Q: What does r²SCAN+rVV10 give for thorium monoantimonide (Pm-3m)?
A: The DOS(EF) (with SOC) is 0.55 per eV per atom.

Task: estimate the r2SCAN meta-GGA result for SrMgAu2 (Pnma).
Answer: DOS(EF) (with SOC) 0.42 per eV per atom

Q: What does r2SCAN meta-GGA give for HfZrCO (R3m)?
A: The DOS(EF) (with SOC) is 0.24 per eV per atom and the cohesive energy with SOC is 7.45 eV/atom.

Task: estimate the r2SCAN meta-GGA result for TiW2Mn (F-43m).
Answer: DOS(EF) (with SOC) 0.53 per eV per atom and cohesive energy with SOC 5.75 eV/atom

Task: estimate the r2SCAN meta-GGA result for Sm3Co6Sn5 (Immm) (remark: 4f levels left out).
Answer: DOS(EF) (with SOC) 0.68 per eV per atom

Task: estimate the r²SCAN+rVV10 result for CuIn6Sb2 (P-62m).
Answer: DOS(EF) (with SOC) 0.42 per eV per atom

Q: What does r2SCAN meta-GGA give for Ca2Ir2Al3 (C2/m)?
A: The DOS(EF) (with SOC) is 0.44 per eV per atom and the cohesive energy with SOC is 4.72 eV/atom.

Q: What does r2SCAN meta-GGA give for Pt2Ag (P-3m1)?
A: The DOS(EF) (with SOC) is 0.84 per eV per atom.